Q: What does DFT-r2SCAN give for β-erbium dihydride [Fm-3m, No. 225]?
A: The electronic density of states at the Fermi level N(E_F) is 0.20 per eV per atom.

Q: What does r2SCAN+U+rVV10 give for Na6FeBr6Cl2 [Fm-3m, No. 225]?
A: The ΔE_hull is 14 meV atom⁻¹ and the ρ is 3.24 g/cm³.